{"formula": "SnBiSb", "sg": "P3m1", "case": "121Sb Mössbauer spectrum", "xc": "r²SCAN+rVV10", "Sb isomer shift relative to InSb [mm/s]": -2.04, "Mössbauer quadrupole coupling of antimony [mm/s]": -0.75, "principal component of the electric field gradient at the antimony site [×10²¹ V/m²]": 1.72, "EFG asymmetry (Sb)": 0.00}
{"formula": "orthorhombic BaCu2O4", "sg": "Cmmm", "case": "temperature: 300", "xc": "Boltzmann equation in r²SCAN+U", "Tr(κph)/3 at 300 K from the phonon Boltzmann equation at the r2SCAN+U level [W/mK]": 10.05, "r2SCAN+U phonon thermal conductivity at 300 K in the direction of poorest heat conduction [W/mK]": 2.96, "κL,max/κL,min (r2SCAN+U, 300 K)": 7.9, "mean relative phonon linewidth at 300 K (r2SCAN+U) [%]": 1.7, "coherence fraction κC/κL at 300 K (r2SCAN+U, BTE) [%]": 5.47}
{"formula": "AlB2-type zirconium diboride", "xc": "r²SCAN", "relative change in cell parameter a (%) for a relative volume change of 1%": 0.31, "percent c-axis strain at 1% volumetric strain": 0.38}
{"formula": "triclinic KLi3PbO4", "sg": "P-1", "xc": "r²SCAN shifted to the HSE06 gap", "n∞": 1.90, "high-frequency relative permittivity": 3.60, "refractive index n (λ = 589 nm)": 1.97, "long-wavelength Δn": 0.088, "589 nm birefringence": 0.098, "Abbe no.": 14}
{"formula": "orthorhombic zinc tin phosphide (ZnSnP2)", "sg": "Fdd2", "xc": "rSCAN", "hole effective mass (harmonic mean over directions) [m₀]": 0.185}
{"formula": "Ni0.238Mg1.762Si", "sg": "Fm-3m", "case": "statistically disordered mixed crystal", "xc": "r²SCAN", "remark": "The cell didn't keep the structure that is given, since its atoms moved up to 1.0 Å from their sites, so its values are those of a distorted form", "average length of the magnesium–silicon bonds in this structure [angstrom]": 2.73, "average length of the nickel–silicon bonds in this structure [angstrom]": 2.51}
{"formula": "CaMgLuWO6", "sg": "Cm", "xc": "r²SCAN+D3(BJ)", "calculated energy band gap [eV]": 0.00}
{"formula": "tetragonal ZnNi2O4", "sg": "I41/a", "case": "300 K", "xc": "r²SCAN+U", "phonon frequency below which 50% of the heat is carried [cm⁻¹]": 78, "phonon frequency below which 90% of the heat is carried [cm⁻¹]": 209}
{"formula": "Li2AgPaSe4", "sg": "P2/m", "xc": "r²SCAN", "principal component of the electric field gradient at the silver site [×10²¹ V/m²]": 1.39, "EFG asymmetry (Ag)": 0.88}
{"formula": "monoclinic Sc2InAuSe4", "sg": "P2/m", "xc": "revTPSS", "remark": "doubtful: it includes the strain energy of another functional's geometry", "heat of formation [eV atom⁻¹]": -1.00}
{"formula": "tetragonal Y4MgGa3", "sg": "P4/mmm", "xc": "r²SCAN", "volume [Å³ per atom]": 23.6}
{"formula": "tetragonal Sr2PtZn3Sn4", "sg": "P-4m2", "xc": "r²SCAN", "strontium 4d density of states at the Fermi energy per eV per strontium atom": 0.33, "platinum 5d density of states at the Fermi energy per eV per platinum atom": 0.34, "zinc 3d density of states at the Fermi energy per eV per zinc atom": 0.010, "tin 5s density of states at the Fermi energy per eV per tin atom": 0.050, "tin 5p density of states at the Fermi energy per eV per tin atom": 0.41}
{"formula": "cubic Cu3Sn4O12", "sg": "Im-3", "xc": "r²SCAN", "remark": "has imaginary modes", "phonon ω_min (imaginary modes negative) [cm⁻¹]": -80}
{"formula": "TiSn7O16", "sg": "Immm", "case": "N on O's site, site 8l at 0 0.19 0.12", "xc": "HSE", "remark": "further charges may be stable", "ε(0/−1) − Ev [eV]": 2.06, "Ec − ε(0/−1) [eV]": 1.33}
{"formula": "cubic TiRu (110) on a hexagonal MoTe2 (0001) substrate", "xc": "r²SCAN+rVV10", "remark": "this method failed a lab check: work of separation", "interfacial work of separation [J m⁻²]": 1.62}
{"formula": "trigonal MgI2 (0001) on a cubic SrN2O6 (111) substrate", "xc": "r²SCAN+rVV10", "interfacial work of separation [J m⁻²]": 0.141, "shortest distance across the interface [angstrom]": 3.39, "interface dipole [eV]": -0.0612}